Simulation summary

At the HSE level, LiTl4Br3I2 (C2/m) shows a lowest zone-center optical phonon frequency (negative if imaginary) of -113.8 1/cm.